Simulation summary

crystal, space group, system, functional, remark, result
Zr5Sb3Se, P63/mcm, "antimony-site arsenic, site fraction 1/12", MS-PBEl, -, D(E) averaged from about 0.4 eV below to about 0.4 eV above E_F 0.574 states/eV per atom
Pt2Sn3, P63/mmc, "platinum-site iron, x_Fe = 25%", r²SCAN, -, D(E) averaged from about 0.4 eV below to about 0.4 eV above E_F 0.367 states/eV per atom; spin polarisation in the vicinity of the Fermi level -14.88 %; total spin magnetic moment of the cell 2.344 Bohr magnetons; highest spin magnetic moment among all atomic sites 2.553 Bohr magnetons
NbNi2Sn, Fm-3m, "neutral tin antisite on the niobium site, 32-atom supercell", OFR2, doubtful, D(E) averaged from about 0.4 eV below to about 0.4 eV above E_F 0.609 states/eV per atom
Hf3B2Bi, P63/mmc, "neutral nitrogen interstitial, 36-atom supercell", r²SCAN, -, D(E) averaged from about 0.4 eV below to about 0.4 eV above E_F 0.354 states/eV per atom
CoRu2Ni3Si6, P4mm, -, r²SCAN, -, D(E) averaged from about 0.4 eV below to about 0.4 eV above E_F 0.412 states/eV per atom
V3Se, I-42m, "ε_[001] = +1.5%, uniaxial", PBEsol, -, "D(E) averaged from about 0.4 eV below to about 0.4 eV above E_F 0.941 states/eV per atom; ΔE vs. the undeformed cell 2.099 meV/atom; uniaxial stress (+ tensile, − compressive) 3.155 GPa"
Ti2Mo8Ge3Si3, P1, "neutral Ti-on-Ge antisite (next to 2 Ge and 8 Mo), 32-atom cell", LDA, -, D(E) averaged from about 0.4 eV below to about 0.4 eV above E_F 0.621 states/eV per atom
Mg2RhGa, P63/mmc, -, MS-B86bl, -, D(E) averaged from about 0.4 eV below to about 0.4 eV above E_F 0.515 states/eV per atom
ZrAgAl, P63/mmc, -, PBEsol, -, D(E) averaged from about 0.4 eV below to about 0.4 eV above E_F 0.725 states/eV per atom
ZrCrAs, Pnma, lattice fixed to that of ZrCrP, HISS, -, D(E) averaged from about 0.4 eV below to about 0.4 eV above E_F 0.226 states/eV per atom; highest spin magnetic moment among all atomic sites 3.505 Bohr magnetons
Co3NiGa4Ge4, I-42m, -, PBEsol, not the ground state, D(E) averaged from about 0.4 eV below to about 0.4 eV above E_F 0.513 states/eV per atom; spin polarisation in the vicinity of the Fermi level -1.51 %; Voigt–Reuss–Hill shear modulus 68.88 GPa; VRH Young's modulus 176.0 GPa; highest Γ-point phonon frequency of the simulation cell 275.1 cm^-1; highest spin magnetic moment among all atomic sites 0.546 Bohr magnetons
ZrNbSe3Te, Pm, -, rVV10, -, D(E) averaged from about 0.4 eV below to about 0.4 eV above E_F 0.547 states/eV per atom